First-principles data

| formula | symmetry | functional | enthalpy of formation [eV per atom] |
|---|---|---|---|
| Pr2Ge2O7 | P1 | r2SCAN | -2.8 |
| GePdY₂ | No. 11 | MACE-MPA-0 (machine-learned potential) | -0.9 |